Ba6Mg11F34 in P-1 was studied in r2SCAN, where its average on-site force constant of Ba equals 101 N/m, its average on-site force constant of Mg equals 210 N/m and its average on-site force constant of F equals 106 N/m.
a zirconium nitride fluoride(100) slab in P21/c was studied in r2SCAN, where its valence band maximum below the vacuum level equals 5.64 eV.
LaFeNi2 in R-3m was studied in r2SCAN, where its average interband dielectric loss factor ε″ over the 800–2500 nm band equals 41.
Ca2IrAu3Ga4 in P-4m2 was studied in r2SCAN, where its stiffness matrix element C11 equals 125 GPa, its stiffness matrix element C12 equals 81.4 GPa, its stiffness matrix element C13 equals 84.5 GPa, its stiffness matrix element C33 equals 153 GPa, its stiffness matrix element C44 equals 42.4 GPa and its stiffness matrix element C66 equals 47.5 GPa.
Rb2KIrF6 in Fm-3m was studied in r2SCAN shifted to the HSE06 gap, where its photon energy hν at the 10 per micron onset of direct absorption equals 9.20 eV, its α at 589 nm (direct transitions only) equals 0.00 per μm and its ideal solar cell efficiency for a 0.5 μm thick absorber with direct absorption only equals 0.0 %.
ScRhP in P21/m was studied in r2SCAN, where its imaginary part of the interband dielectric function at 0.5 eV equals 41, its imaginary part of the interband dielectric function at 0.75 eV equals 22, its imaginary part of the interband dielectric function at 1 eV equals 19, its imaginary part of the interband dielectric function at 1.25 eV equals 13, its imaginary part of the interband dielectric function at 1.5 eV equals 12 and its imaginary part of the interband dielectric function at 2 eV equals 18.
diphosphorus pentasulfide in C2/c was studied in r2SCAN+rVV10, where its P–S nearest-neighbor distance equals 1.91 angstrom.
Within r2SCAN+D3(BJ), C2H6Br5SeTa in Cmc21 is found to have a length of lattice vector a of 8.459 angstrom, a lattice constant b of 12.28 angstrom, a lattice parameter c of 11.45 angstrom, a ρ_calc of 3.851 g cm⁻³ and a mean nearest-neighbour distance of 1.699 angstrom.